Simulation summary

ZnInGaO4 (space group Cmcm), (010) surface, ending in half a plane of In2O4 over ZnGa; r2SCAN; isotropic part of the surface stress tensor (positive for tension) -0.5 N/m
monoclinic ScV2O6 (space group No. 8), (010)-oriented surface, ScV2O6-terminated, with ScV2O6 beneath; r2SCAN+U; isotropic part of the surface stress tensor (positive for tension) 1.1 N/m
Ca2MnTa2O8 (space group C2/c), (001) surface, ending in half a plane of O over 2 O, O, Ca2MnTa2, O, 2 O, 2 O and 2 O; r2SCAN+U; isotropic part of the surface stress tensor (positive for tension) 2.0 N/m
trigonal ZrTiInN (space group No. 164), (10-11)-oriented surface, terminated by half a plane of N, with In beneath; r2SCAN; isotropic part of the surface stress tensor (positive for tension) 1.2 N/m
RuNbO4 (space group I41md), (110) surface, ending in 2 O over RuNb; r2SCAN; isotropic part of the surface stress tensor (positive for tension) -1.3 N/m
tetragonal AgCu2SbS4 (space group No. 121), (001)-oriented surface, terminated by half a plane of Cu, with 2 S beneath; r2SCAN; isotropic part of the surface stress tensor (positive for tension) -0.1 N/m
orthorhombic Sr3Zn4Ge4 (space group No. 71), (010)-oriented surface, Sr3Zn4Ge4-terminated, with Sr3Zn4Ge4 beneath; r2SCAN; isotropic part of the surface stress tensor (positive for tension) 0.3 N/m
rhombohedral thallium bismuth ditelluride (TlBiTe2) (space group No. 166), (10-14)-oriented surface, Te-terminated, with TlBi beneath; r2SCAN+rVV10; isotropic part of the surface stress tensor (positive for tension) 0.0 N/m
orthorhombic Ba3Al2Si2 (space group No. 71), (011)-oriented surface, terminated by half a plane of Ba, with Ba and Si beneath; r2SCAN; isotropic part of the surface stress tensor (positive for tension) 0.8 N/m
orthorhombic ZrNiSi (space group No. 62), (101)-oriented surface, ZrSi-terminated, with Zr beneath; r2SCAN; isotropic part of the surface stress tensor (positive for tension) -0.9 N/m
CuAuSeS3 (space group P21/m), (001) surface, ending in S over Cu; r2SCAN; isotropic part of the surface stress tensor (positive for tension) -0.5 N/m
orthorhombic GdAl (space group No. 63), (001)-oriented surface, terminated by half a plane of Al, with Gd2Al beneath; r2SCAN; isotropic part of the surface stress tensor (positive for tension) 0.3 N/m